Computed values

formula; symmetry; case; functional; remark; (PF/τ)_max (300 K) [×10¹⁰ W/(m K² s)]; (PF/τ)_max (600 K) [×10¹⁰ W/(m K² s)]; (PF/τ)_max (900 K) [×10¹⁰ W/(m K² s)]
trigonal BaBi₂Mg₂; P3̄m1; hole transport; r2SCAN+SOC; The undoped crystal's own electrons and holes change the coefficient by 10 μV/K or more up to 10¹⁸ per cm³ at 600 K and up to 10¹⁹ at 900 K, and the second set's often at heavier doping and lower temperature too. Those values hang on the gap, and on giving electrons and holes the same relaxation time. r2SCAN usually makes a gap too narrow. HSE06 gives these bands a gap of 0.50 eV; 3.9; 11; 24
tetragonal BeHg₃S₄; I4̄2m; CB electrons; r2SCAN+SOC; The undoped crystal's own electrons and holes change the coefficient by 10 μV/K or more up to 10¹⁸ per cm³ at 900 K, and the second set's often at heavier doping and lower temperature too. Those values hang on the gap, and on giving electrons and holes the same relaxation time. r2SCAN usually makes a gap too narrow. HSE06 gives these bands a gap of 1.38 eV; 1.3; 3.5; 6.5